Simulation summary

[r2SCAN] MgZrPd intermetallic (P31m), substitutional Hf impurity at the Zr site (Hf_Zr), 1 in 9: unit-cell parameter a = 7.381 angstrom, c-axis length = 3.616 angstrom, ⟨d⟩ from the doped site to its 11 NNs = 3.012 angstrom, per-atom volume change ΔV/V0 = -0.232 %
[r2SCAN+rVV10 with HSE06 band edges] strontium magnesium antimonide SrMg2Sb2 (P-3m1), substitutional C impurity at the Sb site (C_Sb): acceptor level (0/-1) above Ev = 0.04 eV, acceptor level (0/-1) below Ec = 1.47 eV
[r2SCAN+rVV10] MgSnAsP (Cc), at 600 K: a-axis lattice thermal conductivity of a single 100 nm grain = 3.1 W/mK, intragrain lattice thermal conductivity along b for a grain size of 100 nm = 2.8 W/mK, c-axis κph within one 100 nm crystallite = 3.3 W/mK
[HSE06 with spin–orbit coupling] calcium gallium phosphide CaGa2P2 (P6_3/mmc): intrinsic conductivity normalised by the relaxation time τ at 600 K = 0.0049 ×10¹⁸ per Ω m s, intrinsic conductivity normalised by the relaxation time τ at 900 K = 0.10 ×10¹⁸ per Ω m s
[r2SCAN+rVV10 and r2SCAN] bismuth selenide Bi2Se3 (C2/m): electron Fröhlich parameter αe = 0.547, e⁻ polaron binding energy = 9.0 meV, m*_pol (electron) = 0.19 m₀, average LO phonon energy = 16 meV
[PBEsol] Sc4RhIn intermetallic (F-43m): compression modulus = 81 GPa
[r2SCAN+U] Fe4O3F5 (Cmcm), at 600 K: κ_lat (a axis) = 3.0 W/mK, κ_lat (b axis) = 4.2 W/mK, phonon thermal conductivity parallel to c = 3.7 W/mK
[r2SCAN] manganese platinum arsenide MnPt5As (P4/mmm): Mn 3d projected DOS at the Fermi level (states/eV per Mn atom) = 0.19, Pt 5d projected DOS at the Fermi level (states/eV per Pt atom) = 0.39, As 4s projected DOS at the Fermi level (states/eV per As atom) = 0.037, As 4p projected DOS at the Fermi level (states/eV per As atom) = 0.23
[AM05] Sc4Al2CN (P-3m1) (remark: doubtful: it includes the strain energy of another functional's geometry): E_form = -0.8 eV atom⁻¹
[PBEsol] titanium manganese germanide TiMnGe (P-62m): calculated density = 7.28 g/cm³, energy above the convex hull of competing phases = -51 meV per atom, DOS at EF = 0.38 per eV per atom
[PET-OMat-S (machine-learned potential)] ordered GeS0.8Te0.2 (R-3m): mean atomic volume = 21 Å³/atom
[HSE06] lanthanum yttrium oxide LaYO3 (Imma): electronic contribution to the dielectric constant = 4.00, real part of the refractive index = 2.00, Δn = 0.085, reflectivity below the band gap = 0.111, optical polarizability = 9.23 Å³ per formula unit
[vdW-DF3-opt2] VPd7 intermetallic (I4/mmm), +3% biaxial strain in the (110) plane (remark: doubtful: the average over energy may be far from the value at the Fermi level itself, and can even change the other way): DOS within ~0.2 eV of EF = 1.101 states/eV per atom
[BSE on r2SCAN] (SF3)(BF4) (P3_1), element: S: redshift of the first sulfur K-edge peak from the conduction band onset by the Bethe-Salpeter equation = 8.0 eV, linear dichroism at the S 1s absorption edge = 1.06 Mb
[r2SCAN] lanthanum molybdenum oxide La3MoO6 (C2/m): magnetization M = 0.0 μ_B/atom
[r2SCAN+U] cobalt plutonium fluoride CoPuF5 (C2/c): magnetization M = 0.0 μ_B/atom
[r2SCAN] Y2Ni2Ga (Immm): a-axis resistivity at 300 K = 18 μΩ·cm, ρb(300 K) = 65 μΩ·cm, c-axis resistivity at 300 K = 35 μΩ·cm
[r2SCAN] Mg5Au3 intermetallic (I4/mcm): DOS at the Fermi level = 0.18 per eV per atom
[r2SCAN+rVV10 with HSE06 band edges] ordered Mg0.5Cd0.5Te (Pmc2_1), substitutional In impurity at the Cd site (In_Cd): number of unpaired electrons (q = +1) = 0.00, number of unpaired electrons (q = 0) = 1, number of unpaired electrons (q = -1) = 0.00
[r2SCAN+U] sodium iron zirconium fluoride NaFeZr2F11 (C2/m), (11-1)-oriented surface, outermost layer F, subsurface F and Zr, from the bulk band edges: surface ionization potential (IP) = 6.1 eV
[r2SCAN with spin–orbit coupling] potassium uranium oxide K2U2O7 (P2_1/c): intrinsic electron or hole concentration at 900 K = 3.8e+16 cm⁻³
[PBEsol] Fe4Co2PtNi3 intermetallic (Amm2): DOS within ~0.2 eV of EF = 0.800 states/eV per atom, spin polarization near EF = -40.51 %, maximum local spin moment = 2.715 Bohr magnetons
[r2SCAN+rVV10] lanthanum tin oxide La6Sn3O2 (Cmmm) (remark: the magnetic order is undecided): site magnetic moment (max.) = 0.13 Bohr magnetons, magnetic polarization J = 0.10 T, unsigned degree of spin polarisation at EF = 33 %
[r2SCAN] yttrium scandium vanadium oxide YScV2O8 (I-4), +1.5% biaxial strain in the (001) plane, other dimensions held (remark: without LO-TO splitting): highest Γ-point phonon frequency = 823 1/cm
[r2SCAN] lanthanum scandium hafnium phosphide La2ScHfP4 (P2/m): EFG tensor eigenvalue Vzz for Sc = 0.44 ×10²¹ V/m², EFG asymmetry (Sc) = 0.58, absolute value of eQV_zz/h at the scandium nucleus = 2.32 MHz, highest zero-field quadrupole resonance frequency of the Sc nuclei = 0.480 MHz, EFG tensor eigenvalue Vzz for Hf = 2.75 ×10²¹ V/m², EFG asymmetry (Hf) = 0.89
[r2SCAN] Zr2Ga2Al (P4/mbm): number of electrons in occupied 4d states per Zr atom = 3.1, mean energy of the filled zirconium 4d states measured from the Fermi level = -2.22 eV, number of electrons in occupied 4s states per Ga atom = 1.0, mean energy of the filled gallium 4s states measured from the Fermi level = -7.41 eV, number of electrons in occupied 4p states per Ga atom = 2.4, mean energy of the filled gallium 4p states measured from the Fermi level = -3.22 eV
[r2SCAN+U] cesium lithium chromium oxide Cs2LiCrO4 (Cc): energy above hull (E_hull) = 0.0 meV per atom, calculated density = 4.31 g/cm³
[SevenNet-l3i5 (machine-learned potential)] Ga2GeBi (I-42d): frequency of the lowest Γ-point optical mode (negative values denote imaginary frequencies) = 46.11 1/cm
[PET-OMAD-S (machine-learned potential)] Cu2ZnSiSSe3 (Cc): compression modulus = 74 GPa
[r2SCAN with spin–orbit coupling] chromium platinum antimonide CrPt5Sb (P4/mmm): magnetocrystalline anisotropy constant = 12.0 MJ/m³, MAE = 8.8 meV per magnetic atom, magnetic anisotropy field HK = 90 T, magnetic hardness parameter = 11.59, upper limit of the energy product = 22 kJ/m³, spin-only magnetisation = 0.33 T
[HSE06] beta-Ga2O3, F-S pair (F_O–S_O) (remark: the host may rearrange around F_O–S_O(+5); F_O–S_O(+5) may not be converged): metastable transition level (+5/+4) above Ev = 1.57 eV, metastable transition level (+5/+4) below Ec = 2.61 eV
[HSE06 with spin–orbit coupling] CsC4O3N2H4I (P-1), holes: Seebeck coefficient α for a doping density of 1e+18/cm³ at 600 K = 727 uV/K, Seebeck coefficient α for a doping density of 1e+19/cm³ at 600 K = 529 uV/K, Seebeck coefficient α for a doping density of 1e+20/cm³ at 600 K = 330 uV/K, Seebeck coefficient α for a doping density of 1e+21/cm³ at 600 K = 127 uV/K